DFT results

Calculations on NBr3Cl2 [R3m] with r2SCAN+D3 yield a density of 3.38 g/cm³. Calculations on LaNiHg2 [Cmcm] with r2SCAN yield a density of 11.55 g/cm³, an energy above competing phases of 31 meV/atom, a cohesive energy of 2.80 eV/atom and a states at Fermi level of 0.44 per eV per atom. Calculations on MgPd2Ag [P4/mmm] with r2SCAN yield a density of 9.07 g/cm³, a cohesive energy of 3.63 eV/atom and a states at Fermi level of 0.202 per eV per atom. Calculations on NiAuSn2 [P-3m1] with r2SCAN yield a density of 10.48 g/cm³, an energy above competing phases of -27 meV/atom, a cohesive energy of 3.85 eV/atom and a states at Fermi level of 0.47 per eV per atom.